{"formula": "DyNi4Cd", "sg": "F-43m, cubic", "xc": "r²SCAN", "heat capacity Cv at 50 K [J/(mol K)]": 40.8, "heat capacity Cv at 100 K [J/(mol K)]": 96.6, "heat capacity Cv at 200 K [J/(mol K)]": 132.6, "heat capacity Cv at 298 K [J/(mol K)]": 141.6, "heat capacity Cv at 600 K [J/(mol K)]": 147.6, "heat capacity Cv at 1000 K [J/(mol K)]": 148.8}
{"formula": "ReO3Cl", "sg": "P21/c, monoclinic", "xc": "r²SCAN+rVV10", "heat capacity Cv at 50 K [J/(mol K)]": 34.5, "heat capacity Cv at 100 K [J/(mol K)]": 57.0, "heat capacity Cv at 200 K [J/(mol K)]": 82.0, "heat capacity Cv at 298 K [J/(mol K)]": 94.5, "heat capacity Cv at 600 K [J/(mol K)]": 113.0, "heat capacity Cv at 1000 K [J/(mol K)]": 120.0}
{"formula": "Ti2Pt2InBi", "sg": "I-42d, tetragonal", "xc": "r²SCAN", "heat capacity Cv at 50 K [J/(mol K)]": 48.0, "heat capacity Cv at 100 K [J/(mol K)]": 100.2, "heat capacity Cv at 200 K [J/(mol K)]": 133.8, "heat capacity Cv at 298 K [J/(mol K)]": 142.2, "heat capacity Cv at 600 K [J/(mol K)]": 147.6, "heat capacity Cv at 1000 K [J/(mol K)]": 148.8}
{"formula": "Ca2VO3", "sg": "Immm, orthorhombic", "xc": "r²SCAN+U", "heat capacity Cv at 50 K [J/(mol K)]": 8.4, "heat capacity Cv at 100 K [J/(mol K)]": 43.8, "heat capacity Cv at 200 K [J/(mol K)]": 99.0, "heat capacity Cv at 298 K [J/(mol K)]": 122.4, "heat capacity Cv at 600 K [J/(mol K)]": 142.2, "heat capacity Cv at 1000 K [J/(mol K)]": 147.0}
{"formula": "Sr2AlMoO6", "sg": "I4/mmm, tetragonal", "xc": "r²SCAN+U", "heat capacity Cv at 50 K [J/(mol K)]": 29, "heat capacity Cv at 100 K [J/(mol K)]": 84, "heat capacity Cv at 200 K [J/(mol K)]": 157, "heat capacity Cv at 298 K [J/(mol K)]": 194, "heat capacity Cv at 600 K [J/(mol K)]": 232, "heat capacity Cv at 1000 K [J/(mol K)]": 243}
{"formula": "Zn3InGaO6", "sg": "R3m, rhombohedral", "xc": "r²SCAN", "heat capacity Cv at 50 K [J/(mol K)]": 34, "heat capacity Cv at 100 K [J/(mol K)]": 90, "heat capacity Cv at 200 K [J/(mol K)]": 173, "heat capacity Cv at 298 K [J/(mol K)]": 216, "heat capacity Cv at 600 K [J/(mol K)]": 256, "heat capacity Cv at 1000 K [J/(mol K)]": 267}
{"formula": "chalcocyanite (CuSO4)", "xc": "r²SCAN", "heat capacity Cv at 50 K [J/(mol K)]": 17.4, "heat capacity Cv at 100 K [J/(mol K)]": 43.8, "heat capacity Cv at 200 K [J/(mol K)]": 76.8, "heat capacity Cv at 298 K [J/(mol K)]": 97.8, "heat capacity Cv at 600 K [J/(mol K)]": 129.0, "heat capacity Cv at 1000 K [J/(mol K)]": 141.0, "expt.": "heat capacity = 100 J/(mol K)"}
{"formula": "BaSrTe2", "sg": "P4/mmm, tetragonal", "xc": "r²SCAN+rVV10", "heat capacity Cv at 50 K [J/(mol K)]": 60.0, "heat capacity Cv at 100 K [J/(mol K)]": 86.8, "heat capacity Cv at 200 K [J/(mol K)]": 96.4, "heat capacity Cv at 298 K [J/(mol K)]": 98.0, "heat capacity Cv at 600 K [J/(mol K)]": 99.2, "heat capacity Cv at 1000 K [J/(mol K)]": 99.6}
{"formula": "HfTiSnO6", "sg": "P42nm", "xc": "r²SCAN", "heat capacity Cv at 50 K [J/(mol K)]": 21.6, "heat capacity Cv at 100 K [J/(mol K)]": 63.9, "heat capacity Cv at 200 K [J/(mol K)]": 132.3, "heat capacity Cv at 298 K [J/(mol K)]": 169.2, "heat capacity Cv at 600 K [J/(mol K)]": 207.0, "heat capacity Cv at 1000 K [J/(mol K)]": 217.8}
{"formula": "HoWB4", "sg": "Pbam, orthorhombic", "xc": "r²SCAN", "heat capacity Cv at 50 K [J/(mol K)]": 13.2, "heat capacity Cv at 100 K [J/(mol K)]": 36.0, "heat capacity Cv at 200 K [J/(mol K)]": 70.8, "heat capacity Cv at 298 K [J/(mol K)]": 97.8, "heat capacity Cv at 600 K [J/(mol K)]": 132.0, "heat capacity Cv at 1000 K [J/(mol K)]": 142.8}
{"formula": "NaHg2O2I", "sg": "P6222", "xc": "r²SCAN", "heat capacity Cv at 50 K [J/(mol K)]": 63.6, "heat capacity Cv at 100 K [J/(mol K)]": 94.2, "heat capacity Cv at 200 K [J/(mol K)]": 120.6, "heat capacity Cv at 298 K [J/(mol K)]": 133.2, "heat capacity Cv at 600 K [J/(mol K)]": 144.6, "heat capacity Cv at 1000 K [J/(mol K)]": 147.6}
{"formula": "Nd3WO6(BO3)", "sg": "P63", "xc": "r²SCAN", "heat capacity Cv at 50 K [J/(mol K)]": 46, "heat capacity Cv at 100 K [J/(mol K)]": 115, "heat capacity Cv at 200 K [J/(mol K)]": 204, "heat capacity Cv at 298 K [J/(mol K)]": 255, "heat capacity Cv at 600 K [J/(mol K)]": 315, "heat capacity Cv at 1000 K [J/(mol K)]": 336}
{"formula": "SrYO(BO3)", "sg": "Pnma", "xc": "r²SCAN", "heat capacity Cv at 50 K [J/(mol K)]": 20.3, "heat capacity Cv at 100 K [J/(mol K)]": 56.7, "heat capacity Cv at 200 K [J/(mol K)]": 100.8, "heat capacity Cv at 298 K [J/(mol K)]": 123.9, "heat capacity Cv at 600 K [J/(mol K)]": 154.7, "heat capacity Cv at 1000 K [J/(mol K)]": 166.6}
{"formula": "AlAsS3", "sg": "C2/m, monoclinic", "xc": "r²SCAN+rVV10", "heat capacity Cv at 50 K [J/(mol K)]": 27.5, "heat capacity Cv at 100 K [J/(mol K)]": 57.0, "heat capacity Cv at 200 K [J/(mol K)]": 94.0, "heat capacity Cv at 298 K [J/(mol K)]": 108.5, "heat capacity Cv at 600 K [J/(mol K)]": 120.5, "heat capacity Cv at 1000 K [J/(mol K)]": 123.0}
{"formula": "ε-Cu3Sn", "sg": "Pmmn, orthorhombic", "xc": "r²SCAN", "heat capacity Cv at 50 K [J/(mol K)]": 37.6, "heat capacity Cv at 100 K [J/(mol K)]": 73.6, "heat capacity Cv at 200 K [J/(mol K)]": 92.0, "heat capacity Cv at 298 K [J/(mol K)]": 96.0, "heat capacity Cv at 600 K [J/(mol K)]": 98.8, "heat capacity Cv at 1000 K [J/(mol K)]": 99.6, "expt.": "heat capacity = 101 J/(mol K) (orthorhombic Cu3Ti type)"}
{"formula": "BaSm2PtO5", "sg": "P4/mbm", "xc": "r²SCAN", "heat capacity Cv at 50 K [J/(mol K)]": 48.6, "heat capacity Cv at 100 K [J/(mol K)]": 105.3, "heat capacity Cv at 200 K [J/(mol K)]": 162.9, "heat capacity Cv at 298 K [J/(mol K)]": 189.0, "heat capacity Cv at 600 K [J/(mol K)]": 213.3, "heat capacity Cv at 1000 K [J/(mol K)]": 220.5}